Calculated properties

Task: estimate the r2SCAN meta-GGA result for InZnMg3 (space group C2/m).
Answer: plasma frequency 7.18 eV, Fermi-surface rms average of vF 11.1 ×10⁵ m/s, ρ0 × λ 11.1 ×10⁻¹⁶ Ω m², ħω_p,min 6.81 eV, highest plasma frequency ωp in any direction 7.66 eV and resistivity–mean free path product along the best axis 9.85 ×10⁻¹⁶ Ω m²

Task: estimate the r2SCAN meta-GGA result for PtLa2Ge6 (space group C2/m).
Answer: plasma frequency 2.30 eV, Fermi-surface rms average of vF 4.56 ×10⁵ m/s, ρ0 × λ 44.9 ×10⁻¹⁶ Ω m², ħω_p,min 1.36 eV, highest plasma frequency ωp in any direction 2.93 eV and resistivity–mean free path product along the best axis 28.9 ×10⁻¹⁶ Ω m²

Task: estimate the r2SCAN meta-GGA result for GaVTaC (space group P-3m1).
Answer: plasma frequency 3.95 eV, Fermi-surface rms average of vF 4.08 ×10⁵ m/s, ρ0 × λ 14.2 ×10⁻¹⁶ Ω m², ħω_p,min 2.30 eV, highest plasma frequency ωp in any direction 4.56 eV and resistivity–mean free path product along the best axis 11.1 ×10⁻¹⁶ Ω m²

Task: estimate the r2SCAN meta-GGA result for CoNbHf2 (space group P4/mmm).
Answer: plasma frequency 4.61 eV, Fermi-surface rms average of vF 4.35 ×10⁵ m/s, ρ0 × λ 11.0 ×10⁻¹⁶ Ω m², ħω_p,min 3.06 eV, highest plasma frequency ωp in any direction 5.22 eV and resistivity–mean free path product along the best axis 8.58 ×10⁻¹⁶ Ω m²